DFT results

Ti2V4MoWC4 in Cm
functional: DFT (PBEsol)
unit cell volume: 275.7 Å³
number of atoms in the cell: 24

Ca2ZrSnO6 in Fm-3m
functional: DFT (PBEsol)
conventional cell volume (40 atoms): 535.4 Å³
volume per atom: 13.38 Å³

Y2Mg2NiCuBi4 in R3m
functional: HSE06+D3
unit cell volume (hexagonal axes): 706.2 Å³
number of atoms in the cell: 30

TiGaO3 in R3c
functional: PET-OMat-S (machine-learned potential)
unit cell volume (hexagonal axes): 319.3 Å³
number of formula units Z: 6

Ag in Im-3m
functional: MACE-MPA-0 (machine-learned potential)
conventional cell volume: 36.52 Å³
number of atoms in the cell: 2
volume per atom: 18.26 Å³

Hf2ZrCrN4 in Pmm2
functional: DFT (PBE)
cell volume: 90.06 Å³
number of atoms in the cell: 8

Cu2GaAlO4 in P-3m1
functional: DFT (PBE)
conventional cell volume: 86.73 Å³
number of formula units Z: 1

Cs4BiTaH12 in P-3m1
functional: DFT (PBE)
unit cell volume (18 atoms): 363.5 Å³